Calculated properties

formula & space group & case & theory & remark & net spin moment [μB/atom] \\
\hline
Sc4Hf2TaWOs8 & P4/mmm & - & r²SCAN & - & 0.00 \\
La₂AlB₁₀ & I4̄m2 & - & r²SCAN & - & 0.00 \\
Bi₃Se₂S₂ & C2/m & - & r2SCAN+rVV10 & - & 0.00 \\
BaLaAlTiO₆ & F4̄3m & - & r2SCAN+U & - & 0.00 \\
KPb2MoF8 & P2/m & - & r2SCAN+U & - & 0.00 \\
Ag(BF₄)F & P4/n & - & r²SCAN & - & 0.00 \\
Fr3TeF8 & I-42m & - & r²SCAN & - & 0.00 \\
MnBe2Sb & P3m1 & - & r2SCAN+rVV10 & - & 0.00 \\
Y₂C₂Sb & C2/m & - & r2SCAN+rVV10 & - & 0.00 \\
(110)-oriented V₃Se₄ surface & C2/m & thickness t = 12.8 Å & PBEsol & not the ground state & 0.42 \\
Hf₄NbFe₅ & P4/mmm & ↑↓↑↓ spin stacking of (110) planes & r²SCAN & - & 0.00 \\
NpCuAsH & P4/nmm & - & r²SCAN & - & 0.00 \\
Hf₄CoZn₃ & P4/mmm & - & r²SCAN & - & 0.17 \\
Nb₂Mn₃Sn & P6₃/mmc & - & PBEsol & - & 0.00 \\
KMn₂PdBr₈ & P1̄ & - & r2SCAN+U+rVV10 & - & 0.00 \\
CoGaGe & P4/nmm & - & rMS-RPBEl & - & 0.18 \\
Ge₂Se₃ & R3̄m & - & vdW-DF-cx & - & 0.00 \\
KFeSe2 & C2/c & - & r2SCAN+rVV10 & - & 0.00 \\
AcBeUN3 & P21/m & - & r²SCAN & - & 0.00 \\
K₃Cr(CO₃)(PO₄) & P2₁/m & - & r2SCAN+U & - & 0.31 \\
MnInSn & I4mm & - & TASK & - & 1.31 \\
Sc₄Sn₂N & I4/mmm & - & r²SCAN & - & 0.09 \\
Y₂S & P4/nmm & - & r2SCAN+rVV10 & - & 0.00 \\
C12H20CoN2O12 & C2/m & at 2 GPa & optB88-vdW & - & 0.06 \\
Mg2CrO3(OH)2 & Pbcm & - & r2SCAN+rVV10 & - & 0.00 \\
Pt₇Ni & Fm3̄m & -3% [111] uniaxial strain & WC & - & 0.22 \\
Sr2RuO5 & P21/c & - & r²SCAN & - & 0.00 \\
CsMgCrCl6 & P312 & - & r2SCAN+U+rVV10 & - & 0.33 \\
Ra4Fe2S4I5 & I4/m & - & r2SCAN+rVV10 & - & 0.00 \\
cubic spinel CdCr₂O₄ & - & - & r2SCAN+U & - & 0.86 \\
PbO-type FeTe & - & - & LDA & in its own antiferromagnetic order & 0.00 \\
Bi2Ga4O9 & Pbam & - & r²SCAN & - & 0.00 \\